{"compound": "Zn₂K₄Cs₂O₅(111) slab", "space_group": "P4₂/mnm, tetragonal", "method": "DFT-r2SCAN", "surface energy [J/m2]": 0.36}
{"compound": "In₂SiTe(110) slab", "space_group": "I4̄2d, tetragonal", "method": "r2SCAN+rVV10", "surface energy [J/m2]": 0.64}